Simulation summary

DFT-r2SCAN run on Al2Ga4Zn5 [C2/m, monoclinic] finished: reflectance at 450 nm = 84 %, reflectance at 550 nm = 82 %, reflectance at 633 nm = 83 %, reflectance at 650 nm = 83 %
DFT-r2SCAN run on CuNiLaP2 [I-4m2, tetragonal] finished: EFG V_zz (La) = 1.97 ×10²¹ V/m², EFG asymmetry (La) = 0.00, La quadrupolar coupling constant C_Q (absolute value) = 9.81 MHz, highest pure quadrupole resonance frequency of lanthanum = 2.10 MHz, EFG V_zz (Ni) = 1.33 ×10²¹ V/m², EFG asymmetry (Ni) = 0.00